Computed values

Formula, Space group, Method, Remark, Result
NiZnTe, F4̄3m, r2SCAN, -, volume of the unit cell (Z = 4) 211.1 Å³; volume per atom 17.59 Å³
BaAcGaS4, P21/m, r2SCAN+rVV10, -, volume of the unit cell 370.7 Å³; number of formula units Z 2
WMoSi₄, Cmmm, PBE, -, volume of the unit cell 163.6 Å³; number of formula units Z 2
Mn₂CoSi, F4̄3m, r2SCAN, -, volume of the unit cell (Z = 4) 196.7 Å³; volume per atom 12.30 Å³
LuYO₃, P3m1, PBEsol, -, volume of the unit cell (5 atoms) 64.55 Å³
Cs₄IrS₃O, P1, PBEsol, not the ground state, volume of the unit cell 279.9 Å³; number of atoms in the cell 9
cesium hexachloroplumbate(IV) (Cs₂PbCl₆), P3̄m1, SevenNet-l3i5 (machine-learned potential), doubtful: it relaxed to a cell whose proportions differ from the given one's by over 8%, volume of the unit cell (Z = 1) 342.3 Å³
Rb₄Au₄Se₂TeS, Imm2, MACE-MPA-0 (machine-learned potential), -, volume of the unit cell 850.3 Å³; number of atoms in the cell 24
t-platinum dibismuthide, -, rev-vdW-DF2, -, volume of the unit cell 237.4 Å³; number of formula units Z 3
Cd₂BeZnS₂Se₂, Pm, MACE-MPA-0 (machine-learned potential), -, volume of the unit cell (8 atoms) 185.5 Å³; volume per atom 23.18 Å³
AuInSe2, I4/mcm, r2SCAN, -, volume of the unit cell (16 atoms) 375.9 Å³
Pb₄TeCl₆, Imm2, r2SCAN+rVV10, -, volume of the unit cell 604.1 Å³; number of formula units Z 2; volume per atom 27.46 Å³
TaNbCN, P3̄m1, GAM, -, volume of the unit cell (8 atoms) 89.76 Å³
Zr₃Zn₅, P4/mmm, r2SCAN+rVV10, -, volume of the unit cell (8 atoms) 136.1 Å³
LaPd₂Sn₂, C2/m, r2SCAN, -, volume of the unit cell 231.2 Å³; number of atoms in the cell 10; volume per atom 23.12 Å³
MgPH₂Br, Pmm2, r2SCAN, -, volume of the unit cell 108.9 Å³; number of formula units Z 1; volume per atom 21.79 Å³